- Ga4Sc4Y3 (Immm): DFT-r2SCAN E_hull 99 meV atom⁻¹, cohesive energy (E_coh) 4.13 eV atom⁻¹, DOS(EF) 0.48 per eV per atom, bare Sommerfeld coefficient 12.4 mJ/(mol K²), theoretical density 4.69 g/cc
- molybdenum-titanium-tungsten-boron glass (54 at.% Mo, 10 at.% Ti, 6 at.% W and 30 at.% B): DFT-r2SCAN (remark: a learned potential made the glass) vibrational entropy at 300 K 2.97 k_B per atom, ZPVE 53.2 meV atom⁻¹
- ScPd2In4 (P4/mmm): DFT-r2SCAN E_hull 19 meV atom⁻¹, cohesive energy (E_coh) 3.69 eV atom⁻¹, DOS(EF) 0.37 per eV per atom, bare Sommerfeld coefficient 6.09 mJ/(mol K²), theoretical density 8.33 g/cc
- Ta4N5 (I4/m): PBEsol, harmonic, at constant volume constant-volume heat capacity at 298 K (PBEsol, harmonic approximation) 165.6 J/(mol K)
- Pt4CaSr2Ge3 (P-4m2): DFT-r2SCAN E_hull 102 meV atom⁻¹, cohesive energy (E_coh) 4.87 eV atom⁻¹, DOS(EF) 0.53 per eV per atom, bare Sommerfeld coefficient 12.4 mJ/(mol K²), theoretical density 9.62 g/cc, formation enthalpy with spin-orbit coupling -0.834 eV atom⁻¹
- Zn5RuNi4 (Pmmm): DFT-r2SCAN E_hull 42 meV atom⁻¹, cohesive energy (E_coh) 3.41 eV atom⁻¹, DOS(EF) 0.37 per eV per atom, bare Sommerfeld coefficient 8.7 mJ/(mol K²), theoretical density 9.20 g/cc
- CrSc2ZnO6 (P-1): PET-OMat, harmonic, at constant volume, on a structure that the potential relaxed and DFT didn't constant-volume heat capacity CV at 298 K (MLIP, harmonic approximation) 195 J/(mol K)
- Rh2Ni5Cr2 (P-1): DFT-r2SCAN E_hull 87 meV atom⁻¹, cohesive energy (E_coh) 4.55 eV atom⁻¹, DOS(EF) 1.22 per eV per atom, bare Sommerfeld coefficient 25.92 mJ/(mol K²), theoretical density 9.40 g/cc